First-principles data

Y2MgSe4 [Fd-3m], interstitial Y by r²SCAN+rVV10 with HSE06 band edges (remark: further charges may be stable) => zero-phonon energy for hole capture at a centre of charge +2 1.60 eV, Franck-Condon shift d_FC for capture of a hole by a center of charge +2 0.22 eV, emission peak energy for radiative hole capture in charge state +2 1.37 eV, emission FWHM at room temperature for hole capture in charge state +2 0.25 eV